Q: What does r2SCAN shifted to the HSE06 gap give for K4GeO3(NH2)2 (P21/c)?
A: The n(589 nm) for E ⊥ bc is 1.63, the RI at 589 nm (along b) is 1.63 and the index of refraction for c-polarized light (589 nm) is 1.65.

Q: What does r2SCAN+rVV10 shifted to the HSE06 gap give for ordered Rb1.5K0.5CuSb (Pm)?
A: The index of refraction at 31° to the a-axis for a wavelength of 589 nm is 2.64, the refractive index at 589 nm at 49° to the c axis is 3.15 and the RI at 589 nm (along b) is 3.17.

Q: What does r2SCAN shifted to the HSE06 gap give for Nd2O2(O2) (C2/m)?
A: The refractive index at 589 nm at 42° to the c axis is 1.95, the RI at 589 nm (along b) is 1.96 and the index of refraction at 35° to the a-axis for a wavelength of 589 nm is 2.06.

Q: What does r2SCAN shifted to the HSE06 gap give for RuIn3 (P42/mnm)?
A: The refractive index for 589 nm light polarised normal to the c axis is 5.16 and the index of refraction for c-polarized light (589 nm) is 3.94.

Q: What does r2SCAN shifted to the HSE06 gap give for Li4NCl (R-3m)?
A: The refractive index for 589 nm light polarised normal to the c axis is 1.97 and the index of refraction for c-polarized light (589 nm) is 2.01.

Q: What does r2SCAN+U shifted to the HSE06 gap give for NiAuF5 (C2/c)?
A: The index of refraction at 33° to the a-axis for a wavelength of 589 nm is 1.60, the refractive index at 589 nm at 39° to the c axis is 1.88 and the RI at 589 nm (along b) is 1.97.

Task: estimate the r2SCAN shifted to the HSE06 gap result for KCd2Zn2P3 (R-3m).
Answer: refractive index for 589 nm light polarised normal to the c axis 3.55 and index of refraction for c-polarized light (589 nm) 3.41

Q: What does r2SCAN shifted to the HSE06 gap give for Ba2LaAg5S6 (C2/m)?
A: The RI at 589 nm (along b) is 2.66, the index of refraction at 36° to the a-axis for a wavelength of 589 nm is 2.68 and the refractive index at 589 nm at 41° to the c axis is 2.73.

Task: estimate the r2SCAN shifted to the HSE06 gap with spin–orbit coupling result for BiIn2Se4 (P4/nnc).
Answer: refractive index for 589 nm light polarised normal to the c axis 3.91 and index of refraction for c-polarized light (589 nm) 3.70

Q: What does r2SCAN shifted to the HSE06 gap give for Hg6Ge2O7 (C2/m)?
A: The RI at 589 nm (along b) is 2.24, the refractive index at 589 nm at 4° to the c axis is 2.29 and the principal refractive index at 589 nm (axis close to the bc-plane normal) is 2.79.

Task: estimate the r2SCAN+rVV10 shifted to the HSE06 gap result for C12H11NO3 (Pc).
Answer: index of refraction at 32° to the a-axis for a wavelength of 589 nm 1.70, RI at 589 nm (along b) 1.76 and refractive index at 589 nm at 41° to the c axis 1.97

Q: What does r2SCAN+rVV10 shifted to the HSE06 gap give for K2UO2I4 (C2/m)?
A: The refractive index at 589 nm at 44° to the c axis is 1.86, the index of refraction at 45° to the a-axis for a wavelength of 589 nm is 2.10 and the RI at 589 nm (along b) is 2.17.

Task: estimate the r2SCAN shifted to the HSE06 gap result for ZnH4C4O4 (C2/c).
Answer: refractive index at 589 nm at 24° to the c axis 1.51, RI at 589 nm (along b) 1.60 and index of refraction at 36° to the a-axis for a wavelength of 589 nm 1.67

Q: What does r2SCAN+rVV10 shifted to the HSE06 gap give for FrRb2PtO2 (Pnnm)?
A: The refractive index along the a axis at 589 nm is 1.89, the RI at 589 nm (along b) is 2.01 and the index of refraction for c-polarized light (589 nm) is 1.87.

Q: What does r2SCAN+rVV10 shifted to the HSE06 gap give for Cs4Sn3Br10 (I4/mmm)?
A: The refractive index for 589 nm light polarised normal to the c axis is 2.53 and the index of refraction for c-polarized light (589 nm) is 2.41.

Task: estimate the r2SCAN+rVV10 shifted to the HSE06 gap result for RbAg2AsS4 (I-42m).
Answer: refractive index for 589 nm light polarised normal to the c axis 2.65 and index of refraction for c-polarized light (589 nm) 2.44

Task: estimate the r2SCAN+rVV10 shifted to the HSE06 gap result for BePo (P63mc).
Answer: refractive index for 589 nm light polarised normal to the c axis 3.08 and index of refraction for c-polarized light (589 nm) 3.12

Q: What does r2SCAN shifted to the HSE06 gap give for K2Li2NpS4 (C2/m)?
A: The refractive index at 589 nm at 7° to the c axis is 2.03, the principal refractive index at 589 nm (axis close to the bc-plane normal) is 2.16 and the RI at 589 nm (along b) is 2.26.

Task: estimate the r2SCAN+U shifted to the HSE06 gap result for NaBi2FeO6 (R3).
Answer: refractive index for 589 nm light polarised normal to the c axis 2.77 and index of refraction for c-polarized light (589 nm) 2.58

Task: estimate the r2SCAN shifted to the HSE06 gap result for Tm2Te4O11 (C2/c).
Answer: refractive index at 589 nm at 46° to the c axis 2.01, RI at 589 nm (along b) 2.16 and index of refraction at 30° to the a-axis for a wavelength of 589 nm 2.27

Q: What does r2SCAN+rVV10 shifted to the HSE06 gap give for KNaY2Cl8 (P2/m)?
A: The index of refraction at 34° to the a-axis for a wavelength of 589 nm is 1.66, the RI at 589 nm (along b) is 1.71 and the refractive index at 589 nm at 37° to the c axis is 1.73.

Task: estimate the r2SCAN shifted to the HSE06 gap result for SrHfS3 (P21/m).
Answer: index of refraction at 23° to the a-axis for a wavelength of 589 nm 2.53, RI at 589 nm (along b) 2.78 and refractive index at 589 nm at 32° to the c axis 2.79

Q: What does r2SCAN shifted to the HSE06 gap give for BaPd(PO4)2 (C2/m)?
A: The index of refraction at 34° to the a-axis for a wavelength of 589 nm is 2.01, the RI at 589 nm (along b) is 2.13 and the refractive index at 589 nm at 29° to the c axis is 2.15.

Task: estimate the r2SCAN shifted to the HSE06 gap result for Th2N3H (P3m1).
Answer: refractive index for 589 nm light polarised normal to the c axis 2.75 and index of refraction for c-polarized light (589 nm) 2.73

Task: estimate the r2SCAN shifted to the HSE06 gap result for SrLa2ZrO6 (R3).
Answer: refractive index for 589 nm light polarised normal to the c axis 2.01 and index of refraction for c-polarized light (589 nm) 1.97

Q: What does r2SCAN shifted to the HSE06 gap give for SrYb(CN2)Cl2 (Cm)?
A: The refractive index at 589 nm at 25° to the c axis is 1.81, the RI at 589 nm (along b) is 1.82 and the index of refraction at 17° to the a-axis for a wavelength of 589 nm is 2.06.

Q: What does r2SCAN+rVV10 shifted to the HSE06 gap give for Cd3SnCl8 (R-3m)?
A: The refractive index for 589 nm light polarised normal to the c axis is 2.01 and the index of refraction for c-polarized light (589 nm) is 1.94.

Q: What does r2SCAN+rVV10 shifted to the HSE06 gap give for KTl2BS3 (P21/m)?
A: The index of refraction at 41° to the a-axis for a wavelength of 589 nm is 2.52, the refractive index at 589 nm at 47° to the c axis is 2.79 and the RI at 589 nm (along b) is 3.14.

Task: estimate the r2SCAN shifted to the HSE06 gap result for TlBa2InO5 (Ima2).
Answer: refractive index along the a axis at 589 nm 2.51, RI at 589 nm (along b) 2.24 and index of refraction for c-polarized light (589 nm) 2.22

Q: What does r2SCAN+rVV10 shifted to the HSE06 gap give for CsRb2PaS4 (C2/m)?
A: The index of refraction at 20° to the a-axis for a wavelength of 589 nm is 2.07, the RI at 589 nm (along b) is 2.27 and the refractive index at 589 nm at 36° to the c axis is 2.30.

Q: What does r2SCAN+rVV10 shifted to the HSE06 gap give for C15H10F3NO2 (P21)?
A: The n(589 nm, E ⊥ ab) is 1.78, the RI at 589 nm (along b) is 1.95 and the refractive index along the a axis at 589 nm is 2.00.

Task: estimate the r2SCAN+rVV10 shifted to the HSE06 gap result for Ba3ThSe5S2 (Imm2).
Answer: refractive index along the a axis at 589 nm 2.51, RI at 589 nm (along b) 2.58 and index of refraction for c-polarized light (589 nm) 2.47